Calculated properties

Pt4Sb [Imma], 121Sb Mössbauer spectrum | r²SCAN | Sb IS vs. InSb: 0.46 mm/s | eQV_zz(Sb): -4.17 mm/s | electric field gradient Vzz at Sb: 9.51 ×10²¹ V/m² | quadrupole asymmetry parameter for antimony: 0.02
cuprostibite (Cu2Sb), Sb-121 Moessbauer spectrometry | r²SCAN | Sb IS vs. InSb: -0.34 mm/s | eQV_zz(Sb): 3.58 mm/s | electric field gradient Vzz at Sb: -8.17 ×10²¹ V/m² | quadrupole asymmetry parameter for antimony: 0.00
YSbO4 [I41/a], 121Sb Mössbauer spectrum | r²SCAN | Sb IS vs. InSb: 6.60 mm/s | eQV_zz(Sb): -3.93 mm/s | electric field gradient Vzz at Sb: 8.97 ×10²¹ V/m² | quadrupole asymmetry parameter for antimony: 0.00
ThSb [Pm-3m], 121Sb Mössbauer spectrum | r2SCAN+rVV10 | Sb IS vs. InSb: 1.25 mm/s | eQV_zz(Sb): 0.00 mm/s
LiTl3Sb2Se6 [C2/m, no. 12], Sb-121 Moessbauer spectrometry | r2SCAN+rVV10 | Sb IS vs. InSb: -5.54 mm/s | eQV_zz(Sb): 0.16 mm/s | electric field gradient Vzz at Sb: 0.37 ×10²¹ V/m² | quadrupole asymmetry parameter for antimony: 1
CrIrSbO6 [P4_2nm, no. 102], Sb-121 Moessbauer spectrometry | r²SCAN | Sb IS vs. InSb: 6.87 mm/s | eQV_zz(Sb): -2.94 mm/s | electric field gradient Vzz at Sb: 6.72 ×10²¹ V/m² | quadrupole asymmetry parameter for antimony: 0.20
La4Sb2N2S [C2/m, no. 12], Sb-121 Moessbauer spectrometry | r2SCAN+rVV10 | Sb IS vs. InSb: 0.29 mm/s | eQV_zz(Sb): -20.64 mm/s | electric field gradient Vzz at Sb: 47.1 ×10²¹ V/m² | quadrupole asymmetry parameter for antimony: 0.06
BaSn2Sb2 [R-3m, no. 166], Sb-121 Moessbauer spectrometry | r2SCAN+rVV10 | Sb IS vs. InSb: 0.18 mm/s | eQV_zz(Sb): 3.54 mm/s | electric field gradient Vzz at Sb: -8.08 ×10²¹ V/m² | quadrupole asymmetry parameter for antimony: 0.00
PtGaSb [F-43m, no. 216], Sb-121 Moessbauer spectrometry | r²SCAN | Sb IS vs. InSb: -0.59 mm/s | eQV_zz(Sb): 0.00 mm/s
Rb2SbO(OH)5 [P-1, no. 2], Sb-121 Moessbauer spectrometry | r²SCAN | Sb IS vs. InSb: 7.90 mm/s | eQV_zz(Sb): 6.14 mm/s | electric field gradient Vzz at Sb: -14.0 ×10²¹ V/m² | quadrupole asymmetry parameter for antimony: 0.22
Pd6BiSb [Pmma, no. 51], Sb-121 Moessbauer spectrometry | r²SCAN | Sb IS vs. InSb: 1.10 mm/s | eQV_zz(Sb): 0.33 mm/s
ZrNb2Sb [Cmcm, no. 63], Sb-121 Moessbauer spectrometry | r²SCAN | Sb IS vs. InSb: 2.28 mm/s | eQV_zz(Sb): -0.73 mm/s | electric field gradient Vzz at Sb: 1.67 ×10²¹ V/m² | quadrupole asymmetry parameter for antimony: 0.40
Zr2CuSb [P2_1/m, no. 11], Sb-121 Moessbauer spectrometry | r²SCAN | Sb IS vs. InSb: 2.27 mm/s | eQV_zz(Sb): 1.23 mm/s | electric field gradient Vzz at Sb: -2.80 ×10²¹ V/m² | quadrupole asymmetry parameter for antimony: 0.31